Computed values

With r²SCAN, we obtain for LaCuSeS [P21/c] a unit-cell volume (16 atoms) of 348.2 Å³. With r²SCAN, we obtain for ZrIr2Be [Fm-3m] a unit-cell volume of 235.7 Å³ and a number of atoms in the cell of 16. Calculations on HfCuSn [P6_3mc] with r²SCAN yield a unit cell volume (6 atoms) of 110.1 Å³. With GGA-PBE, we obtain for Ru2NiCu [R-3m] a unit-cell volume (hexagonal axes) of 153.9 Å³ and a number of atoms in the cell of 12. With r²SCAN, we obtain for AlGaP2Te6Se2 [P1] a unit cell volume of 387.6 Å³ and a number of formula units Z of 1. With r²SCAN, we obtain for CuScS2 [P1] a unit cell volume of 366.2 Å³ and a number of atoms in the cell of 20. Calculations on Na2Sr2CS [P-6] with SevenNet-l3i5+D3(BJ) (machine-learned potential) yield a unit-cell volume of 379.4 Å³ and a number of formula units Z of 3. Calculations on cubic lead zirconate [Pm-3m] with MACE-MPA-0 (machine-learned potential) yield a cell volume of 74.46 Å³ and a number of formula units Z of 1. With r²SCAN, we obtain for Sc6O [P-31m] a cell volume of 146.3 Å³, a number of formula units Z of 1 and a volume per atom of 20.90 Å³. Calculations on LaLuAl2O6 [P4/nbm] with MACE-MPA-0 (machine-learned potential) yield a conventional cell volume of 211.8 Å³, a number of atoms in the cell of 20 and a volume per atom of 10.59 Å³. With r²SCAN, we obtain for La2MgGe6 [C2/m] a unit-cell volume (36 atoms) of 815.8 Å³ and a volume per atom of 22.66 Å³. Calculations on VPbS2 [P63/mmc] with GGA-PBEsol yield a cell volume (8 atoms) of 155.6 Å³. Calculations on TaWMoRu [F-43m] with GGA-PBEsol yield a cell volume V (16 atoms) of 247.0 Å³. Calculations on wurtzite magnesium selenide [P6_3mc] with PET-OMAD-S (machine-learned potential) yield a unit cell volume of 104.6 Å³ and a number of formula units Z of 2. Calculations on FrRbK2Cl4 [P2/m] with rSCAN yield a unit-cell volume (8 atoms) of 285.1 Å³. Calculations on ordered CaSn0.5Ge0.5 [Amm2] with PET-OMAD-S (machine-learned potential) yield a conventional cell volume of 213.5 Å³, a number of atoms in the cell of 8 and a volume per atom of 26.68 Å³.